Task: estimate the DFT (r2SCAN) result for Co2In5Mg in P42/m.
Answer: volume 20 Å3/atom

Q: What does DFT-PBEsol give for Pt5Si3 in Amm2?
A: The volume is 16 Å3/atom.

Q: What does DFT (r2SCAN) give for O7P2Tc in P21?
A: The computed electronic band gap is 2.2 eV.

Task: estimate the r2SCAN+rVV10 result for ordered La2Se0.5S2.5 in Immm (remark: without LO-TO splitting).
Answer: highest phonon wavenumber at q = 0 (without LO–TO splitting) 311 1/cm

Q: What does DFT (LDA) give for La2S2Te in Immm?
A: The volume is 34 Å3/atom.

Q: What does DFT (r2SCAN) give for BaNi2Si2 in I4/mmm?
A: The real part of the dielectric function at 633 nm is -6.9 and the imaginary permittivity ε″ at 633 nm is 8.8.

Q: What does DFT (r2SCAN) give for AgAl6La in P4/mmm (remark: metallic, and in good metals electrons carry most of the heat)?
A: The electronic heat conductivity λe at 300 K by the Wiedemann–Franz–Lorenz law is 28 W m-1 K-1, the Pugh ratio (K/G) is 2.02, the longitudinal wave velocity is 5.56 km/s, the transverse sound velocity is 3.04 km/s, the average sound speed v_avg is 3.39 km/s, the Debye temperature (ΘD) is 369 K and the amorphous limit of the lattice thermal conductivity is 0.87 W m-1 K-1.

Q: What does hybrid DFT (HSE06) give for Ge-site Ga (8-fold site) in Ge3Sr5 in I4/mcm (1 in 12)?
A: The electronic DOS in a window of about ±0.4 eV centered on the Fermi energy is 0.487 states/eV per atom.

Task: estimate the r2SCAN + spin-orbit coupling result for CdCu2Se2SiTe2 in Fmm2.
Answer: r2SCAN band gap with spin-orbit coupling 0.52 eV

Q: What does DFT (r2SCAN) give for KMnAlH6 in P-6m2?
A: The energy separation to the next valence band of the same spin is 0.05 eV.

Q: What does DFT-PBEsol give for Ni3Si4 in C2/m?
A: The volume is 12 Å3/atom.

Task: estimate the vdW-DF3-opt1 result for Fe2Hf3Ni in I4/mmm (I4/mmm order with 56% unlike pairs).
Answer: electronic DOS in a window of about ±0.4 eV centered on the Fermi energy 0.754 states/eV per atom and energy per atom referenced to the P4/mmm atomic arrangement 1.864 meV atom⁻¹

Q: What does DFT (r2SCAN) give for the Co2Ga3Mn(100) surface in P4/mmm (outermost layer a half layer of MnCo2, subsurface 3 Ga)?
A: The shift of the outer Mn atoms toward the vacuum, relative to the slab midplane is -0.10 Å and the shift of the outer Co atoms toward the vacuum, relative to the slab midplane is -0.40 Å.

Q: What does DFT (r2SCAN) give for Cu2GeS3 in Cm?
A: The electronic DOS in a window of about ±0.4 eV centered on the Fermi energy is 0.108 states/eV per atom.

Q: What does r2SCAN+U give for BiCaFeO5 in P21/c?
A: The Pugh ratio (K/G) is 2.41, the longitudinal wave velocity is 5.08 km/s, the transverse sound velocity is 2.63 km/s, the average sound speed v_avg is 2.94 km/s, the Debye temperature (ΘD) is 352 K and the amorphous limit of the lattice thermal conductivity is 0.93 W m-1 K-1.

Task: estimate the DFT (r2SCAN) result for Cu4Ge2Y in Cmmm.
Answer: mean Y Bader volume 15.6 Å^3, mean Cu Bader volume 13.3 Å^3 and mean Ge Bader volume 19.0 Å^3